DFT results

formula & space group & system & functional & Ir Mössbauer isomer shift with respect to iridium metal [mm/s] \\
\hline
HfRhIrPt & Pmmm & iridium-193 Mössbauer spectra & r²SCAN & 0.45 \\
VMoIr$_{2}$ & P4/mmm & iridium-193 Mössbauer spectra & r²SCAN & 1.20 \\